Simulation summary

Task: estimate the r2SCAN result for KBrO<sub>3</sub> (R3m) (remark: signs depend on the cell's orientation).
Answer: clamped-ion electro-optic coefficient r<sub>33</sub> -2.05 pm/V, clamped-ion electro-optic coefficient r<sub>51</sub> -1.21 pm/V, clamped-ion electro-optic coefficient r<sub>13</sub> -1.03 pm/V and clamped-ion electro-optic coefficient r<sub>22</sub> 0.42 pm/V

Task: estimate the r2SCAN and r2SCAN+rVV10 result for Ag2TeSe2S (Cc) (remark: signs depend on the cell's orientation).
Answer: clamped-ion electro-optic coefficient r<sub>33</sub> -4.19 pm/V, clamped-ion electro-optic coefficient r<sub>31</sub> 7.23 pm/V, clamped-ion electro-optic coefficient r<sub>23</sub> -0.98 pm/V, clamped-ion electro-optic coefficient r<sub>13</sub> -1.58 pm/V, clamped-ion electro-optic coefficient r<sub>53</sub> 6.38 pm/V and clamped-ion electro-optic coefficient r<sub>42</sub> -1.09 pm/V

Task: estimate the r2SCAN result for Cu<sub>2</sub>BiLaO<sub>2</sub>S<sub>2</sub> (P4mm) (remark: signs depend on the cell's orientation).
Answer: clamped-ion electro-optic coefficient r<sub>51</sub> -4.26 pm/V, clamped-ion electro-optic coefficient r<sub>13</sub> -3.70 pm/V and clamped-ion electro-optic coefficient r<sub>33</sub> 3.09 pm/V

Q: What does r2SCAN and r2SCAN+rVV10 give for Al<sub>2</sub>ZnTeSe<sub>3</sub> (P1) (remark: signs depend on the cell's orientation)?
A: The clamped-ion electro-optic coefficient r<sub>41</sub> is -2.05 pm/V, the clamped-ion electro-optic coefficient r<sub>52</sub> is -2.05 pm/V, the clamped-ion electro-optic coefficient r<sub>63</sub> is -2.07 pm/V, the clamped-ion electro-optic coefficient r<sub>11</sub> is -0.42 pm/V, the clamped-ion electro-optic coefficient r<sub>53</sub> is -0.35 pm/V and the clamped-ion electro-optic coefficient r<sub>23</sub> is -0.42 pm/V.